Simulation summary

1. BiCrO3 (R-3c, no. 167): r2SCAN+U m_e* (∥ ab) 0.70 m₀, electron effective mass along [001] 0.26 m₀
2. TlCaUBr6 (P-31c): r2SCAN+U μ_0M_s 0.10 T
3. Y4SiAs2Se (I-4m2), (100) surface, 8.6 Å film: r2SCAN+D3(BJ) calculated band gap E_g 0.00 eV
4. Au6In (P4/mmm, no. 123): PBEsol D(E) averaged from about 0.2 eV below to about 0.2 eV above E_F 0.318 states/eV per atom, G_VRH 25.10 GPa, VRH-averaged elastic modulus E 70.91 GPa, elastic stiffness constant C11 158.5 GPa, elastic stiffness constant C12 134.4 GPa, elastic stiffness constant C13 121.2 GPa